DFT results

LDA run on CuNiCo6Al4 in No. 139 (remark: another spin order may be lower) finished: net moment = 2.88 μB per formula unit
r²SCAN run on CrPd3H in No. 221 finished: net moment = 0.00 μB per formula unit
HSE run on Zn5SbO7F in No. 198 finished: net moment = 0.00 μB per formula unit
r2SCAN+rVV10 run on Np(IO3)4 in P42/n finished: net moment = 3.00 μB per formula unit
GGA-PBEsol run on NiFe in C2/m finished: net moment = 3.15 μB per formula unit
r2SCAN+rVV10 run on NiCo2Cu2Al in No. 44 (remark: another spin order may be lower) finished: net moment = 3.66 μB per formula unit
r²SCAN run on BaZr(BO3)2 in R-3c finished: net moment = 0.00 μB per formula unit
r²SCAN run on Pb3CoIrO6 in No. 167 finished: net moment = 0.00 μB per formula unit